formula, symmetry, theory, result
CPbSiSn, R3m, r2SCAN+rVV10, unit cell volume (hexagonal axes) 498.2 Å³; number of atoms in the cell 24
VW, Cmmm, MACE-MPA-0 (machine-learned potential), unit cell volume (4 atoms) 59.71 Å³
CoSe4Ta3Zr, Pbam, r²SCAN, unit cell volume (Z = 4) 859.7 Å³
zircon-type O4PSc, -, r2SCAN+D4, unit cell volume (24 atoms) 249.6 Å³; volume per atom 10.40 Å³